{"compound": "MnNiSn", "space_group": "#63", "method": "DFT (r2SCAN)", "remark": "other calculations of this phase find no net moment", "total magnetic moment per formula unit [μB]": 3.89}